Simulation summary

crystal	space group	method	mean interband ε2 from 800 to 2500 nm
ScZr3C2	P-3m1	r2SCAN	30